Q: What does r2SCAN give for MnMoN$_2$ (space group P6$_3$/mmc, #194)?
A: The magnetic moment is 0.00 μB per formula unit.

Task: estimate the OFR2 result for Ti$_2$Co$_4$GaAl (space group P4/mmm, #123) (remark: other calculations of this phase find no net moment).
Answer: magnetic moment 2.02 μB per formula unit